Li5MnH8 (Cmmm, No. 65); r²SCAN; electron density-of-states effective mass 5.2 m_0; effective density of states in the conduction band at 300 K 3e+20 cm^-3; energy separation to the next conduction band of the same spin 0.13 eV; mh* 24 m_0; hole density-of-states effective mass 9.1 m_0; effective density of states for holes at T = 300 K 6.9e+20 cm^-3